First-principles data

- zincblende aluminum arsenide: a learned potential, quasi-harmonic to first order, on a structure that the potential relaxed and DFT didn't mean linear thermal expansion at 300 K by a learned potential 4.0 10⁻⁶/K, mean linear thermal expansion from 300 to 1000 K by a learned potential 4.8 10⁻⁶/K, mean Grüneisen parameter at 300 K by a learned potential 0.60, thermal pressure coefficient at 300 K by a learned potential 0.95 MPa/K, thermal expansion along a at 300 K by a learned potential 4.0 10⁻⁶/K, thermal expansion along b at 300 K by a learned potential 4.0 10⁻⁶/K [observed: linear thermal expansion coefficient = 5.2 10⁻⁶/K (sphalerite, 300 to 1100 K, mean, from lattice parameter data), Grüneisen parameter = 0.66 (high-temperature value, thermal expansion)]